Simulation summary

Within r2SCAN, YPt6Ga4 (P-6m2) is found to have an ε_1 at 633 nm of 0.23 and an absorptive part ε_2 of the complex permittivity for 633 nm light of 22.
Within r2SCAN, LaAl3Ge2 (P63/mmc) is found to have an ε_1 at 633 nm of -9.6 and an absorptive part ε_2 of the complex permittivity for 633 nm light of 19.
Ta4GaC2 (Cmcm) was studied in r2SCAN, where its ε_1 at 633 nm equals 3.4 and its absorptive part ε_2 of the complex permittivity for 633 nm light equals 25.
ordered Ba2SeBr0.5Cl0.5 (P2/m) was studied in r²SCAN+rVV10, where its ε_1 at 633 nm equals 0.01 and its absorptive part ε_2 of the complex permittivity for 633 nm light equals 0.52.